SiO$_{2}$-Ta$_{2}$O$_{5}$-MgO glass (31.6 mol% MgO and 17 mol% Ta$_{2}$O$_{5}$, balance SiO$_{2}$) was studied in a learned potential, where its density equals 4.169 g/cm³, its number density equals 71.213 atoms/nm³ and its mean coordination of the cations equals 4.649. O$_{5}$SiW (I4/m) was studied in r2SCAN+rVV10, where its density equals 5.15 g/cm³, its energy above competing phases equals 91 meV/atom and its cohesive energy equals 6.47 eV/atom. Within rVV10, BrCuI$_{3}$Zn (P1) is found to have a density of 4.924 g/cm³, a mean distance to the nearest neighbour of 2.548 Å, a lattice constant a of 5.498 Å, a lattice constant b of 6.490 Å, a lattice constant c of 6.915 Å and a mean distance from the Cu site to its 4 nearest neighbours of 2.588 Å. CsNa$_{2}$P (Pmmn) was studied in r2SCAN+rVV10, where its density equals 2.80 g/cm³, its energy above competing phases equals 4 meV/atom and its cohesive energy equals 2.08 eV/atom. Within r²SCAN, Ca$_{3}$P$_{2}$ (C2/m) is found to have a density of 2.22 g/cm³, an energy above competing phases of -33 meV/atom and a cohesive energy of 3.94 eV/atom. Experimentally, Ca3P2 (phase not stated) has a density of 2.5 g/cm³. GaInLi$_{2}$Mg$_{2}$O$_{6}$ (C2) was studied in HSE, where its density equals 4.999 g/cm³, its mean distance to the nearest neighbour equals 2.046 Å, its lattice constant a equals 5.146 Å, its lattice constant b equals 9.068 Å, its lattice constant c equals 5.132 Å and its β of the conventional cell equals 107.9 °. MoO$_{4}$Pb$_{2}$ (P-4) was studied in r²SCAN, where its density equals 8.30 g/cm³, its energy above competing phases equals 87 meV/atom and its cohesive energy equals 4.84 eV/atom. CoGa$_{2}$O$_{6}$Pt (Pcca) was studied in r2SCAN+U, where its density equals 7.79 g/cm³ and its energy above competing phases equals 25 meV/atom.